According to DFT (r2SCAN), orthorhombic Al2 Pd1 Ti3 (space group Cmmm, orthorhombic) has a spin wave (SW) bandwidth WSW of 509 meV and a maximum magnon velocity of 17 km s⁻¹.
According to r²SCAN+rVV10, monoclinic Mn1 Se3 Ti1 (space group P2_1/m, monoclinic) has a spin wave (SW) bandwidth WSW of 15 meV.
According to DFT (r2SCAN), TiMnP (space group Pnma) has a spin wave (SW) bandwidth WSW of 389 meV.
At the DFT (r2SCAN) level, tetragonal Br5 Cl1 Ir1 Rb2 (space group I4mm, tetragonal) shows a spin wave (SW) bandwidth WSW of 135 meV.